Simulation summary

At the HSE06 level, the Co_W defect in amorphous W0.25O0.75 (remark: this method missed its lab check; a learned potential made the glass) shows a σ[ε_vert(0→-1) − E_VBM] over sites of 0.39 eV, a σ[ε_vert(-1→0) − E_VBM] over sites of 0.61 eV, a σ[ε_vert(-3→-2) − E_VBM] over sites of 0.59 eV, a σ[ε_vert(-3→-4) − E_VBM] over sites of 0.07 eV and a σ[ε_vert(-4→-3) − E_VBM] over sites of 0.30 eV.

According to HSE06, interstitial H in amorphous Ta2O5 (remark: this method missed its lab check; a learned potential made the glass; only 6 of 12 sites gave a value) has a σ[ε_vert(0→+1) − E_VBM] over sites of 0.25 eV.

At the HSE06 level, the B_Si defect in amorphous Si0.3333O0.6667 (remark: this method missed its lab check; a learned potential made the glass; HSE06 spreads holes too much in silica) shows a σ[ε_vert(0→-1) − E_VBM] over sites of 0.58 eV and a σ[ε_vert(-1→0) − E_VBM] over sites of 0.05 eV.

At the HSE06 level, the Ta_Al defect in amorphous Al0.5N0.5 (remark: this method missed its lab check in oxides; a learned potential made the glass) shows a σ[ε_vert(+2→+1) − E_VBM] over sites of 0.22 eV, a σ[ε_vert(+1→+2) − E_VBM] over sites of 0.44 eV, a σ[ε_vert(+1→0) − E_VBM] over sites of 0.33 eV and a σ[ε_vert(0→+1) − E_VBM] over sites of 0.52 eV.